Simulation summary

With r²SCAN+rVV10 shifted to the HSE06 gap, we obtain for CaAg2SiTe4 [#121] a refractive index at long wavelengths of 2.72, an electronic permittivity of 7.41, a refractive index at 589 nm of 3.21, a birefringence at long wavelengths of 0.032, a birefringence at 589 nm of 0.046 and an onset of direct absorption at 1 per μm of 2.16 eV.